{"compound": "gadolinium zirconate (Gd₂Zr₂O₇)", "space_group": "C2/m", "method": "r²SCAN", "isochoric specific heat at 298 K [J/(g K)]": 0.358}
{"compound": "La2GeI2", "space_group": "P-3m1", "method": "r2SCAN+rVV10", "isochoric specific heat at 298 K [J/(g K)]": 0.202}
{"compound": "B2 cesium bromide", "method": "r2SCAN+rVV10", "isochoric specific heat at 298 K [J/(g K)]": 0.232}
{"compound": "Cu1 O7 Se2 V1", "space_group": "P2₁/c", "method": "r2SCAN+rVV10", "isochoric specific heat at 298 K [J/(g K)]": 0.532}
{"compound": "K1 Pr1 S4 Si1", "space_group": "P2₁", "method": "r2SCAN+rVV10", "isochoric specific heat at 298 K [J/(g K)]": 0.458}
{"compound": "W3MoTe2Se6", "space_group": "P-6m2", "method": "r2SCAN+rVV10", "isochoric specific heat at 298 K [J/(g K)]": 0.203}
{"compound": "silver manganese indium telluride (AgMnInTe₃)", "space_group": "Cm", "method": "r2SCAN+rVV10", "isochoric specific heat at 298 K [J/(g K)]": 0.220}
{"compound": "O8 P2 Sc1 V1", "space_group": "C2/m", "method": "r2SCAN+U", "isochoric specific heat at 298 K [J/(g K)]": 0.672}
{"compound": "barium lanthanum iridium oxide (Ba₃LaIrO₆)", "space_group": "R-3c", "method": "r²SCAN", "isochoric specific heat at 298 K [J/(g K)]": 0.283}